Computed values

## BaSi2 (space group P4332), +2% biaxial strain in the (111) plane, other dimensions held
SG4 results
lowest optical phonon at the zone centre (negative if imaginary): 53.21 cm⁻¹

## ScAl2CNO (space group R-3m, rhombohedral), under uniaxial strain of +1.5% in the [11-20] direction
SevenNet-l3i5+D3(BJ) (machine-learned potential) results
lowest optical phonon at the zone centre (negative if imaginary): 106.9 cm⁻¹

## YNbO4 (space group I41/amd, tetragonal), shear strain of +3% between the [100] and [001] directions
r²SCAN results
lowest optical phonon at the zone centre (negative if imaginary): 86.59 cm⁻¹
mean electronic relative permittivity: 3.771
long-wavelength refractive index (mean over directions): 1.942

## VTi3C2Si2 (space group Pmm2, orthorhombic)
GGA-PBEsol results
lowest optical phonon at the zone centre (negative if imaginary): 84.02 cm⁻¹